Compound; Space group; System; Functional; Seebeck coefficient at 900 K and a carrier concentration of 1e+18 cm⁻³ [μV K⁻¹]; Seebeck coefficient at 900 K and a carrier concentration of 1e+19 cm⁻³ [μV K⁻¹]; Seebeck coefficient at 900 K and a carrier concentration of 1e+20 cm⁻³ [μV K⁻¹]; Seebeck coefficient at 900 K and a carrier concentration of 1e+21 cm⁻³ [μV K⁻¹]
CaNb2O6; C2/m; holes; HSE06 with spin–orbit coupling; 846; 648; 450; 260
CsCdBr3; P63/mmc; holes; r²SCAN with spin–orbit coupling; 754; 555; 358; 166
Mg(AsF₆)₂; No. 2; electron transport; HSE06 with spin–orbit coupling; -620; -422; -230; -73
Sc₆TeO₁₂; No. 148; electron transport; r²SCAN with spin–orbit coupling; -754; -556; -357; -159